Calculated properties

r²SCAN predicts that Lu2Co2I in P63/mmc has a unit-cell volume of 223.0 Å³, a number of atoms in the cell of 10 and a volume per atom of 22.30 Å³.
GGA-PBEsol gives B2 CoFe in Pm-3m a conventional cell volume of 22.21 Å³ and a number of formula units Z of 1.